compound & space group & method & result \\
\hline
CuInTe$_{2}$ & Cm, #8 & BEEF-vdW & unit-cell volume (8 atoms) 256.9 Å³ \\
Co$_{3}$Cu$_{3}$Sn$_{2}$ & R3m, #160 & PET-OMat-S (machine-learned potential) & unit-cell volume (hexagonal axes, Z = 3) 329.3 Å³ \\
PbCuO2 & P4/mmm & MACE-MPA-0 (machine-learned potential) & unit-cell volume (4 atoms) 56.84 Å³; volume per atom 14.21 Å³ \\
Sr2Bi2O5 & P21/m & HSE06 & unit-cell volume 345.4 Å³; number of formula units Z 2; volume per atom 19.19 Å³ \\